Computed values

| Compound | Space group | Method | Remark | Net magnetic moment per formula unit [μB] |
|---|---|---|---|---|
| Se₄N₄ | C2/c | r²SCAN+rVV10 | - | 0.00 |
| rock-salt SrO | - | DFT-r2SCAN | - | 0.00 |
| Na4Ba3Pd3 | Cmmm | r²SCAN+rVV10 | - | 0.00 |
| Sb₈Se₉S₃ | P1̄ | r²SCAN+rVV10 | - | 0.00 |
| HfZrSe₄ | C2/c | r²SCAN+rVV10 | - | 0.00 |
| RbBS₂ | R3̄c | r²SCAN+rVV10 | - | 0.00 |
| Ti₄AlBi₂ | I4/mcm | DFT-r2SCAN | - | 3.9 |
| Cu₃Co₂Ni₃ | P4̄m2 | DFT-PBEsol | another spin order may be lower | 4.98 |
| Nb₈Fe | Fmmm | DFT-r2SCAN | - | 0.00 |
| Cr₃AlC | Pm3̄m | DFT-r2SCAN | - | 7.0 |
| Ti₃In₂ | R3̄m | DFT-r2SCAN | other calculations of this phase find no net moment | 1.74 |
| Cr₂GeC MAX phase | - | optB88-vdW | in its own antiferromagnetic order | 0.00 |
| BaLaFe₂O₆ | P4/mmm | MS-B86bl | other calculations of this phase find no net moment | 7.43 |
| α-CdUO₄ | - | DFT-HSE06 | - | 0.00 |
| CaSb | P6̄2m | DFT-r2SCAN | - | 0.00 |
| RbKMnCl5 | P4/mmm | r²SCAN+U | - | 0.00 |